| Crystal | Space group | Functional | Result |
|---|---|---|---|
| SrAgAs | P63/mmc | PBE+D3(BJ) | cell volume (6 atoms) 145.1 Å³ |
| La2AgGa2 | P4/mbm | PET-OMAD-S (machine-learned potential) | conventional cell volume (Z = 2) 236.1 Å³ |
| chalcopyrite CuGaSe₂ | - | BLYP | unit cell volume (16 atoms) 386.7 Å³; volume per atom 24.17 Å³ |
| Ti5Hf | Amm2 | PET-OMat-S (machine-learned potential) | cell volume V (12 atoms) 218.6 Å³; volume per atom 18.22 Å³ |
| CsKLiBi | #160 | SCAN+rVV10 | unit-cell volume (hexagonal axes) 503.5 Å³; number of formula units Z 3; volume per atom 41.96 Å³ |
| Sc₃Au₂Zn | #123 | MACE-MPA-0 (machine-learned potential) | cell volume 116.4 Å³; number of formula units Z 1 |
| Al₅As₃S₃ | #26 | r2SCAN+rVV10 | unit-cell volume 499.6 Å³; number of atoms in the cell 22 |
| AcTlSe₂ | #166 | TM | cell volume V (hexagonal axes, Z = 3) 402.9 Å³ |
| NiAs-type NiBi | #194 | LDA | unit cell volume (4 atoms) 73.39 Å³ |
| NaLaHf₂O₆ | #225 | rSCAN | cell volume V 539.7 Å³; number of formula units Z 4 |
| ScAsTe | #129 | r2SCAN+rVV10 | unit-cell volume (Z = 2) 132.4 Å³ |
| Au₆Cu₅In | #10 | r2SCAN+rVV10 | unit-cell volume 181.2 Å³; number of formula units Z 1; volume per atom 15.10 Å³ |